Ga5N2P2Sb (R3m) by r2SCAN => volume of the unit cell (hexagonal axes) 541.9 Å³, number of atoms in the cell 30